Simulation summary

TaW$_{2}$Si$_{6}$ (C222) was studied in r2SCAN, where its volume of the conventional unit cell (18 atoms) equals 245.7 Å³.
Within r2SCAN, PtGeSe (P2$_{1}$3) is found to have a unit cell volume (12 atoms) of 222.7 Å³.
W$_{2}$RuPt (I4/mmm) was studied in vdW-DF3-opt1, where its cell volume V (Z = 2) equals 119.2 Å³ and its volume per atom equals 14.91 Å³.
SrGeO2Se (Cm) was studied in r2SCAN+rVV10, where its volume of the unit cell (30 atoms) equals 647.4 Å³.
ZrB2 (I41/amd) was studied in r2SCAN, where its cell volume V equals 123.4 Å³, its number of atoms in the cell equals 12 and its volume per atom equals 10.28 Å³.
Within r2SCAN, ThCoAu (P6$_{3}$/mmc) is found to have a conventional cell volume of 127.8 Å³, a number of atoms in the cell of 6 and a volume per atom of 21.30 Å³.
Within r2SCAN, Zr$_{4}$CoPd$_{4}$Pb$_{4}$ (P$\bar{4}$3m) is found to have a volume of the unit cell of 272.5 Å³ and a number of atoms in the cell of 13.
cobalt(II) sulfide (F$\bar{4}$3m) was studied in WC, where its volume of the conventional unit cell (8 atoms) equals 117.8 Å³.
Within WC, zinc-blende SiGe is found to have a cell volume V of 170.0 Å³ and a number of atoms in the cell of 8.
Within r2SCAN, magnesium metasilicate (P$\bar{1}$) is found to have a unit cell volume of 300.9 Å³ and a number of atoms in the cell of 30.
CdSnSbP (Cc) was studied in r2SCAN+rVV10, where its cell volume V equals 470.6 Å³ and its number of formula units Z equals 4.
Within r2SCAN, Sr$_{2}$InN (Cmcm) is found to have a cell volume (16 atoms) of 417.8 Å³.
Within PBEsol, 8H-silicon carbide is found to have a unit-cell volume of 165.4 Å³, a number of formula units Z of 8 and a volume per atom of 10.34 Å³.
InAl2NP2 (I-4m2) was studied in PBE, where its volume of the unit cell equals 217.8 Å³ and its number of atoms in the cell equals 12.
Within SevenNet-l3i5 (machine-learned potential), Hf$_{2}$CN (P$\bar{6}$m2) is found to have a unit cell volume (Z = 2) of 98.46 Å³.
ZnCd$_{3}$Sn$_{4}$As$_{6}$Sb$_{2}$ (P1) was studied in PBEsol, where its cell volume V equals 459.8 Å³ and its number of formula units Z equals 1.